Calculated properties

At the PBEsol level, rhombohedral RuCo2Ni2Si10 (R3m, No. 160) shows a volume of the conventional unit cell (hexagonal axes, 45 atoms) of 589.5 Å³.
According to PBEsol, tetragonal ordered CsMg0.5Cd0.5Sb (P-4m2, No. 115) has a unit cell volume (6 atoms) of 211.6 Å³.